| Formula | Method | Remark | Result |
|---|---|---|---|
| AuZn(110) on a HfS2(0001) substrate | r2SCAN+rVV10 | this method failed a lab check: work of separation | work of separation W_sep 0.54 J m⁻² |
| bilayer TiSe2 | r2SCAN+rVV10 | this method failed a lab check: work of separation | ideal work of separation 0.332 J m⁻² |